Crystal	Symmetry	Functional	Result	lab value
Ra2OSe	#59	HSE	calculated smallest direct gap 2.91 eV	-
Al3InSb4	#121	HSE	calculated smallest direct gap 1.78 eV; calculated SOC-corrected band gap 1.40 eV	-
potassium hexafluorostannate(IV)	#164	HSE	calculated smallest direct gap 7.86 eV; calculated SOC-corrected band gap 7.86 eV	-
Rb3TeBr	#161	HSE	calculated smallest direct gap 2.44 eV	-
LuAgTe2	#164	HSE	calculated smallest direct gap 2.00 eV	-
Cs2SrBeI6	Cmc21	HSE	calculated smallest direct gap 4.84 eV	-
K2NiF4-type ZrBa2S4	-	r²SCAN	calculated smallest direct gap 1.08 eV	-
Re3SiAs6	I4/mmm	HSE	calculated smallest direct gap 0.68 eV	-
TlSe-type thallium indium telluride	-	HSE	calculated smallest direct gap 1.10 eV	-
Tl2SeBr6	#87	HSE	calculated smallest direct gap 2.62 eV	-
antimony sulfide bromide	#62	HSE	calculated smallest direct gap 2.58 eV	optical gap 2.2 eV (approximate, light absorption)
Be2BaP2	#139	HSE	calculated smallest direct gap 0.90 eV	-